DFT results

1. UPt6Pb in P4/mmm: r²SCAN conventional cell volume (8 atoms) 141.0 Å³
2. Eu2CoO4 in I4/mmm: r²SCAN+rVV10 conventional cell volume 167.0 Å³, number of atoms in the cell 14
3. Sc4SbBi3 in P2/c: r²SCAN conventional cell volume 427.3 Å³, number of formula units Z 2
4. CrRu2Ga in Fm-3m: r²SCAN (remark: doubtful) conventional cell volume 211.7 Å³, number of formula units Z 4
5. PbZnAlF7 in C2/c: r²SCAN conventional cell volume 946.4 Å³, number of atoms in the cell 80
6. Bi2O2Se in I4/mmm: PET-MAD-S 1.6 (machine-learned potential) conventional cell volume (10 atoms) 185.7 Å³, volume per atom 18.57 Å³
7. Au3Cr2F12 in P-31m: r²SCAN+U conventional cell volume 366.9 Å³, number of formula units Z 1, volume per atom 21.58 Å³
8. MnFeNb4O12 in P2_12_12: r²SCAN+U conventional cell volume 420.5 Å³, number of formula units Z 2
9. AcRhSi3 in C2/m: r²SCAN conventional cell volume (40 atoms) 757.6 Å³, volume per atom 18.94 Å³
10. MnFe5Tl4 in P4/mmm: HISS (remark: doubtful: it relaxed to a cell whose proportions differ from the given one's by over 8%) conventional cell volume (10 atoms) 190.1 Å³
11. Co2AlB2 in Pmmm: r²SCAN conventional cell volume 89.00 Å³, number of atoms in the cell 10
12. Pd6Sn2As in P-62m: r²SCAN conventional cell volume 148.9 Å³, number of atoms in the cell 9
13. HfSi in Cmmm: PW91 conventional cell volume 71.40 Å³, number of formula units Z 2, volume per atom 17.85 Å³
14. Cd2HgS2Se in P3m1: PBE conventional cell volume (6 atoms) 164.8 Å³
15. LaInS2 in R-3m: PBEsol conventional cell volume (hexagonal axes, 12 atoms) 391.9 Å³
16. La2PtZn in Amm2: r²SCAN conventional cell volume (8 atoms) 210.8 Å³